Simulation summary

formula & space group & theory & result \\
\hline
ScRu$_{3}$Ga$_{2}$ & No. 65 & r2SCAN & principal component of the electric field gradient at the scandium site -1.10 ×10²¹ V/m²; η of the EFG at Sc 0.71; absolute value of the nuclear quadrupole coupling constant of scandium 5.83 MHz; frequency of the uppermost Sc NQR line 1.18 MHz; principal component of the electric field gradient at the gallium site -2.18 ×10²¹ V/m²; η of the EFG at Ga 0.51 \\
LaCu$_{2}$Al$_{3}$ & No. 63 & r2SCAN & principal component of the electric field gradient at the lanthanum site -7.12 ×10²¹ V/m²; η of the EFG at La 0.12; absolute value of the nuclear quadrupole coupling constant of lanthanum 35.4 MHz; frequency of the uppermost La NQR line 7.58 MHz; principal component of the electric field gradient at the copper site -1.68 ×10²¹ V/m²; η of the EFG at Cu 0.41 \\
HfNiPdAl & No. 186 & r2SCAN & principal component of the electric field gradient at the hafnium site -17.4 ×10²¹ V/m²; η of the EFG at Hf 0.00; absolute value of the nuclear quadrupole coupling constant of hafnium 1422 MHz; frequency of the uppermost Hf NQR line 305 MHz; principal component of the electric field gradient at the nickel site -3.02 ×10²¹ V/m²; η of the EFG at Ni 0.00 \\
Li$_{8}$P$_{2}$S & No. 71 & r2SCAN & principal component of the electric field gradient at the phosphorus site -1.44 ×10²¹ V/m²; η of the EFG at P 0.36; principal component of the electric field gradient at the sulfur site 2.29 ×10²¹ V/m²; η of the EFG at S 0.75; absolute value of the nuclear quadrupole coupling constant of sulfur 3.83 MHz; frequency of the uppermost S NQR line 2.09 MHz \\